Simulation summary

Task: estimate the r²SCAN+rVV10 result for AlCu2BS4 (space group I-4, No. 82).
Answer: cell volume 255.7 Å³ and number of formula units Z 2